DFT results

Formula	Space group	Case	Theory	Remark	Result
monoclinic Cr4OF11	P2	-	r²SCAN+U and HSE06	-	highest polar longitudinal frequency 705 cm-1
monoclinic Ca2B6O11	P21/c	oxygen self-interstitial	HSE06	further charges may be stable	transition level above valence band (0/-1) 2.67 eV; transition level below conduction band (0/-1) 4.85 eV; transition level above valence band (-1/-2) 3.58 eV; transition level below conduction band (-1/-2) 3.94 eV